According to DFT-LDA, tungsten trioxide [P21/c] has a unit cell volume (Z = 4) of 200.6 Å³.
At the PBE+D3(BJ) level, BiI2NbP2 [P2/m] shows a unit cell volume (Z = 1) of 164.3 Å³.
According to r2SCAN meta-GGA, AlAs2In3Sb2 [P3m1] has a unit cell volume of 242.1 Å³ and a number of formula units Z of 1.
At the DFT (PBEsol) level, ordered Hf0.25Zr0.75Se2 [Cmmm] shows a unit cell volume (24 atoms) of 549.3 Å³ and a volume per atom of 22.89 Å³.
At the r2SCAN meta-GGA level, Au7Zn [Fm-3m] shows a unit cell volume (Z = 4) of 548.7 Å³ and a volume per atom of 17.15 Å³.
According to PET-OMat-S (machine-learned potential), Sc4NS [C2/m] has a unit cell volume (12 atoms) of 222.2 Å³.
According to DFT (PBEsol), NbPRu [Pnma] has a unit cell volume (Z = 4) of 166.4 Å³.
According to PBE+D3(BJ), cadmium iodide [R3m] has a unit cell volume (hexagonal axes) of 1915 Å³ and a number of formula units Z of 18.
According to r2SCAN meta-GGA, Y2TiNbGe2 [P-4m2] has a unit cell volume (Z = 1) of 126.4 Å³ and a volume per atom of 21.06 Å³.
At the r2SCAN meta-GGA level, Cd2ZnSe3 [Cmc21] shows a unit cell volume (Z = 4) of 639.4 Å³.
According to r²SCAN+rVV10, BSeTa [R-3m] has a unit cell volume (hexagonal axes, Z = 6) of 270.5 Å³ and a volume per atom of 15.03 Å³.
According to HSE06 hybrid DFT, Sc4IrCuAuIn [P2/m] has a unit cell volume of 303.6 Å³, a number of atoms in the cell of 16 and a volume per atom of 18.98 Å³.
According to SevenNet-0 (machine-learned potential), Cd3Se4Zn [I-42m] has a unit cell volume of 452.2 Å³ and a number of formula units Z of 2.
According to r²SCAN+rVV10, In4HfTe4 [R-3] has a unit cell volume (hexagonal axes, 81 atoms) of 2519 Å³.
At the DFT (PBEsol) level, Ba2Ni2O5 [Fdd2] shows a unit cell volume of 1049 Å³, a number of atoms in the cell of 72 and a volume per atom of 14.57 Å³.
According to r2SCAN meta-GGA, Ag2RuSc2 [I4/mmm] has a unit cell volume (10 atoms) of 177.3 Å³ and a volume per atom of 17.73 Å³.
According to rev-vdW-DF2, Cl4PdPtS4 [P-1] has a unit cell volume of 207.7 Å³ and a number of formula units Z of 1.
According to r²SCAN+rVV10, OSSn2 [P4/nmm] has a unit cell volume of 175.0 Å³ and a number of formula units Z of 2.
At the r2SCAN meta-GGA level, yttrium diselenide [Immm] shows a unit cell volume of 296.9 Å³ and a number of formula units Z of 4.
According to BEEF-vdW, Ge2PdYZn [I-4m2] has a unit cell volume (10 atoms) of 186.0 Å³.
At the r2SCAN meta-GGA level, AlB3N4 [P-43m] shows a unit cell volume (Z = 1) of 55.89 Å³.
At the r²SCAN+U level, Na2V(PO4)2 [P-3] shows a unit cell volume of 165.4 Å³, a number of atoms in the cell of 13 and a volume per atom of 12.72 Å³.
According to SevenNet-0 (machine-learned potential), AsO10SbTa2 [P-4] has a unit cell volume (Z = 1) of 188.0 Å³.
According to DFT (PBE), NaCl-type rubidium hydride has a unit cell volume (Z = 4) of 223.4 Å³ and a volume per atom of 27.92 Å³.